First-principles data

| Crystal | Symmetry | Case | Theory | Site-averaged isomer shift δIS (rel. to InSb) [mm/s] |
|---|---|---|---|---|
| Zr5ZnSb9 | P4/n | 121Sb Mössbauer spectrum | r2SCAN | 0.30 |
| Sc4Sb2AsTe | P2/m | 121Sb Mössbauer spectrum | r2SCAN | 1.39 |
| orthorhombic diantimony tetroxide (SbO2) | #52 | 121Sb Mössbauer effect | r2SCAN | 1.02 |
| Sr2Cu4BiSb3 | P-4m2 | 121Sb Mössbauer spectrum | r2SCAN | 0.82 |
| Y2Rh12Sb7 | P-3 | 121Sb Mössbauer spectrum | r2SCAN | 2.63 |
| Mo3Sb7 | Im-3m | 121Sb Mössbauer spectrum | r2SCAN | -0.30 |
| monoclinic copper antimony disulfide (CuSbS2) | #9 | 121Sb Mössbauer effect | r2SCAN | -4.46 |
| tetragonal Ba8Sb5Br | #82 | 121Sb Mössbauer effect | r2SCAN+rVV10 | 1.18 |